Sr4Cr3O10 (space group I4/mmm) | CHGNet 0.3.0 (machine-learned potential) (remark: not the ground state) | volume per atom 12.5 Å³ per atom
LiBC (space group P63/mmc) | r2SCAN+rVV10 | volume per atom 7.5 Å³ per atom
Ni3In2Ga (space group P6/mmm) | DFT (r2SCAN) | volume per atom 16.1 Å³ per atom
Li$_{2}$Cd$_{2}$Ag (space group P4/m), periodic 1/1 multilayer | PET-MAD-S 1.6 (machine-learned potential) | volume per atom 17.7 Å³ per atom